[r2SCAN meta-GGA] Y3Mg3Ir2Pt (space group P-62m): electric field gradient Vzz at Y = 3.35 ×10²¹ V/m², EFG asymmetry parameter η at the Y site = 0.58, electric field gradient Vzz at Mg = -0.75 ×10²¹ V/m², EFG asymmetry parameter η at the Mg site = 0.29, modulus of the magnesium nuclear quadrupole coupling e²Qq/h = 3.59 MHz, highest ν_NQR(Mg) = 1.06 MHz
[r2SCAN+U] LaCoF5 (space group C2/c): electric field gradient Vzz at La = -6.38 ×10²¹ V/m², EFG asymmetry parameter η at the La site = 0.31, modulus of the lanthanum nuclear quadrupole coupling e²Qq/h = 31.8 MHz, highest ν_NQR(La) = 6.74 MHz, electric field gradient Vzz at Co = -8.85 ×10²¹ V/m², EFG asymmetry parameter η at the Co site = 0.67
[r2SCAN meta-GGA] Li3LuAs2 (space group P-3m1): electric field gradient Vzz at Lu = -2.45 ×10²¹ V/m², EFG asymmetry parameter η at the Lu site = 0.00, modulus of the lutetium nuclear quadrupole coupling e²Qq/h = 207 MHz, highest ν_NQR(Lu) = 44.3 MHz, electric field gradient Vzz at As = 0.57 ×10²¹ V/m², EFG asymmetry parameter η at the As site = 0.00
[r2SCAN meta-GGA] CrNi12Ge3 (space group P4/mmm): electric field gradient Vzz at Cr = 1.84 ×10²¹ V/m², EFG asymmetry parameter η at the Cr site = 0.00, modulus of the chromium nuclear quadrupole coupling e²Qq/h = 6.67 MHz, highest ν_NQR(Cr) = 3.33 MHz
[r2SCAN meta-GGA] AgUNbO6 (space group P-31c): electric field gradient Vzz at Ag = 1.25 ×10²¹ V/m², EFG asymmetry parameter η at the Ag site = 0.00, electric field gradient Vzz at U = 44.5 ×10²¹ V/m², EFG asymmetry parameter η at the U site = 0.00, electric field gradient Vzz at Nb = 4.44 ×10²¹ V/m², EFG asymmetry parameter η at the Nb site = 0.00
[r2SCAN meta-GGA] MnNi4In (space group F-43m): electric field gradient Vzz at Mn = 0.00 ×10²¹ V/m², electric field gradient Vzz at Ni = -2.85 ×10²¹ V/m², EFG asymmetry parameter η at the Ni site = 0.00, modulus of the nickel nuclear quadrupole coupling e²Qq/h = 11.2 MHz, highest ν_NQR(Ni) = 5.58 MHz, electric field gradient Vzz at In = 0.00 ×10²¹ V/m²
[r2SCAN+rVV10] TiCu₂S₃ (space group P2₁/m, #11): electric field gradient Vzz at Ti = -1.55 ×10²¹ V/m², EFG asymmetry parameter η at the Ti site = 0.93, modulus of the titanium nuclear quadrupole coupling e²Qq/h = 9.24 MHz, highest ν_NQR(Ti) = 1.80 MHz
[r2SCAN meta-GGA] Li₂NaPS₄ (space group I-42m, #121): electric field gradient Vzz at Na = 0.45 ×10²¹ V/m², EFG asymmetry parameter η at the Na site = 0.00, modulus of the sodium nuclear quadrupole coupling e²Qq/h = 1.13 MHz, highest ν_NQR(Na) = 0.567 MHz, electric field gradient Vzz at Li = 0.124 ×10²¹ V/m², EFG asymmetry parameter η at the Li site = 0.00
[r2SCAN+U] W₄MgO₁₂ (space group P-42m, #111): electric field gradient Vzz at Mg = -1.84 ×10²¹ V/m², EFG asymmetry parameter η at the Mg site = 0.00, modulus of the magnesium nuclear quadrupole coupling e²Qq/h = 8.85 MHz, highest ν_NQR(Mg) = 2.66 MHz, electric field gradient Vzz at W = 16.1 ×10²¹ V/m², EFG asymmetry parameter η at the W site = 0.08
[r2SCAN meta-GGA] Ca5Al5Sn (space group P-6m2): electric field gradient Vzz at Sn = 5.26 ×10²¹ V/m², EFG asymmetry parameter η at the Sn site = 0.00
[r2SCAN meta-GGA] Hf4InSnB2 (space group P-6m2): electric field gradient Vzz at In = -28.2 ×10²¹ V/m², EFG asymmetry parameter η at the In site = 0.00, modulus of the indium nuclear quadrupole coupling e²Qq/h = 527 MHz, highest ν_NQR(In) = 87.8 MHz, electric field gradient Vzz at Sn = -32.9 ×10²¹ V/m², EFG asymmetry parameter η at the Sn site = 0.00
[r2SCAN meta-GGA] Ga₂Ru₂CaC (space group P4/mmm, #123): electric field gradient Vzz at C = 3.72 ×10²¹ V/m², EFG asymmetry parameter η at the C site = 0.00
[r2SCAN+rVV10] Bi₂La₃Sb (space group Immm, #71): electric field gradient Vzz at Bi = -0.60 ×10²¹ V/m², EFG asymmetry parameter η at the Bi site = 0.27, modulus of the bismuth nuclear quadrupole coupling e²Qq/h = 6.13 MHz, highest ν_NQR(Bi) = 1.02 MHz, electric field gradient Vzz at Sb = 0.70 ×10²¹ V/m², EFG asymmetry parameter η at the Sb site = 0.38
[r2SCAN meta-GGA] SrCs₂P₂O₇ (space group C2/c, #15): electric field gradient Vzz at Cs = -7.27 ×10²¹ V/m², EFG asymmetry parameter η at the Cs site = 0.73, modulus of the cesium nuclear quadrupole coupling e²Qq/h = 0.603 MHz, highest ν_NQR(Cs) = 0.122 MHz, electric field gradient Vzz at Sr = 4.40 ×10²¹ V/m², EFG asymmetry parameter η at the Sr site = 0.36
[r2SCAN meta-GGA] Nb₂CaN₄ (space group Cmcm, #63): electric field gradient Vzz at Ca = 2.70 ×10²¹ V/m², EFG asymmetry parameter η at the Ca site = 0.55, modulus of the calcium nuclear quadrupole coupling e²Qq/h = 2.66 MHz, highest ν_NQR(Ca) = 0.552 MHz, electric field gradient Vzz at Nb = 3.41 ×10²¹ V/m², EFG asymmetry parameter η at the Nb site = 0.22
[r2SCAN meta-GGA] CaSiO3 (space group Imma): electric field gradient Vzz at Ca = -0.50 ×10²¹ V/m², EFG asymmetry parameter η at the Ca site = 0.40, modulus of the calcium nuclear quadrupole coupling e²Qq/h = 0.489 MHz, highest ν_NQR(Ca) = 0.103 MHz, electric field gradient Vzz at Si = -0.125 ×10²¹ V/m², EFG asymmetry parameter η at the Si site = 0.39
[r2SCAN meta-GGA] Pt₂RhMg (space group Cmmm, #65): electric field gradient Vzz at Mg = 1.00 ×10²¹ V/m², EFG asymmetry parameter η at the Mg site = 0.13, modulus of the magnesium nuclear quadrupole coupling e²Qq/h = 4.80 MHz, highest ν_NQR(Mg) = 1.44 MHz, electric field gradient Vzz at Rh = 5.32 ×10²¹ V/m²
[r2SCAN+rVV10] C₁₆H₁₀F₁₀KNO (space group P-1, #2): electric field gradient Vzz at K = 1.86 ×10²¹ V/m², EFG asymmetry parameter η at the K site = 0.54, modulus of the potassium nuclear quadrupole coupling e²Qq/h = 2.71 MHz, highest ν_NQR(K) = 1.42 MHz, electric field gradient Vzz at O = -18.5 ×10²¹ V/m², EFG asymmetry parameter η at the O site = 0.84
[r2SCAN meta-GGA] Y(HCO2)3 (space group R3m): electric field gradient Vzz at C = 4.53 ×10²¹ V/m², EFG asymmetry parameter η at the C site = 0.66
[r2SCAN+rVV10] calcium trifluoromethanesulfonate (CaC₂S₂O₆F₆) (space group R-3, #148): electric field gradient Vzz at S = -0.52 ×10²¹ V/m², EFG asymmetry parameter η at the S site = 0.00, modulus of the sulfur nuclear quadrupole coupling e²Qq/h = 0.870 MHz, highest ν_NQR(S) = 0.435 MHz, electric field gradient Vzz at O = 12.2 ×10²¹ V/m², EFG asymmetry parameter η at the O site = 0.23
[r2SCAN meta-GGA] MgAg₂Li₂Cl₆ (space group C2/m, #12): electric field gradient Vzz at Mg = -0.44 ×10²¹ V/m², EFG asymmetry parameter η at the Mg site = 0.40, modulus of the magnesium nuclear quadrupole coupling e²Qq/h = 2.11 MHz, highest ν_NQR(Mg) = 0.614 MHz
[r2SCAN+rVV10] La₂CaAs₂ (space group P4/mbm, #127): electric field gradient Vzz at Ca = -0.72 ×10²¹ V/m², EFG asymmetry parameter η at the Ca site = 0.00, modulus of the calcium nuclear quadrupole coupling e²Qq/h = 0.708 MHz, highest ν_NQR(Ca) = 0.152 MHz, electric field gradient Vzz at La = -11.0 ×10²¹ V/m², EFG asymmetry parameter η at the La site = 0.18
[r2SCAN meta-GGA] SnCuLaSe₂S (space group Cmcm, #63): electric field gradient Vzz at La = -6.80 ×10²¹ V/m², EFG asymmetry parameter η at the La site = 0.16, modulus of the lanthanum nuclear quadrupole coupling e²Qq/h = 33.9 MHz, highest ν_NQR(La) = 7.24 MHz, electric field gradient Vzz at Cu = 1.06 ×10²¹ V/m², EFG asymmetry parameter η at the Cu site = 0.71
[r2SCAN+rVV10] Sr₄OBr₆ (space group P6₃mc, #186): electric field gradient Vzz at O = 0.47 ×10²¹ V/m², EFG asymmetry parameter η at the O site = 0.00, modulus of the oxygen nuclear quadrupole coupling e²Qq/h = 0.290 MHz, highest ν_NQR(O) = 0.087 MHz
[r2SCAN meta-GGA] In₃ZnZr₁₂ (space group P4/mmm, #123): electric field gradient Vzz at Zn = -0.28 ×10²¹ V/m², EFG asymmetry parameter η at the Zn site = 0.00, modulus of the zinc nuclear quadrupole coupling e²Qq/h = 0.812 MHz, highest ν_NQR(Zn) = 0.244 MHz
[r2SCAN+rVV10] USc₃Tl₃S₈ (space group R-3m, #166): electric field gradient Vzz at Tl = -8.47 ×10²¹ V/m², EFG asymmetry parameter η at the Tl site = 0.07, electric field gradient Vzz at Sc = 0.55 ×10²¹ V/m², EFG asymmetry parameter η at the Sc site = 0.65, modulus of the scandium nuclear quadrupole coupling e²Qq/h = 2.92 MHz, highest ν_NQR(Sc) = 0.599 MHz
[r2SCAN meta-GGA] MnYSi₂ (space group Pnma, #62): electric field gradient Vzz at Y = -1.93 ×10²¹ V/m², EFG asymmetry parameter η at the Y site = 0.23, electric field gradient Vzz at Mn = 2.06 ×10²¹ V/m², EFG asymmetry parameter η at the Mn site = 0.81, modulus of the manganese nuclear quadrupole coupling e²Qq/h = 16.4 MHz, highest ν_NQR(Mn) = 4.49 MHz
[r2SCAN meta-GGA] HfCuNaS₃ (space group P2₁/m, #11): electric field gradient Vzz at Na = 0.43 ×10²¹ V/m², EFG asymmetry parameter η at the Na site = 0.03, modulus of the sodium nuclear quadrupole coupling e²Qq/h = 1.08 MHz, highest ν_NQR(Na) = 0.538 MHz, electric field gradient Vzz at Cu = 1.95 ×10²¹ V/m², EFG asymmetry parameter η at the Cu site = 0.23
[r2SCAN+rVV10] C₁₈H₂₀CuN₆O₁₀ (space group P-1, #2): electric field gradient Vzz at Cu = -8.37 ×10²¹ V/m², EFG asymmetry parameter η at the Cu site = 0.39, modulus of the copper nuclear quadrupole coupling e²Qq/h = 44.5 MHz, highest ν_NQR(Cu) = 22.8 MHz
[r2SCAN+U] Np₂AcCs₂O₇ (space group P2₁, #4): electric field gradient Vzz at Ac = 30.5 ×10²¹ V/m², EFG asymmetry parameter η at the Ac site = 0.22
[r2SCAN meta-GGA] CoPdPt3 (space group C2/m): electric field gradient Vzz at Co = 4.55 ×10²¹ V/m², EFG asymmetry parameter η at the Co site = 0.09, modulus of the cobalt nuclear quadrupole coupling e²Qq/h = 46.2 MHz, highest ν_NQR(Co) = 9.90 MHz, electric field gradient Vzz at Pd = -2.17 ×10²¹ V/m², EFG asymmetry parameter η at the Pd site = 0.77
[r2SCAN meta-GGA] SnAu₂Sc₃ (space group Cmmm, #65): electric field gradient Vzz at Sn = -6.58 ×10²¹ V/m², EFG asymmetry parameter η at the Sn site = 0.92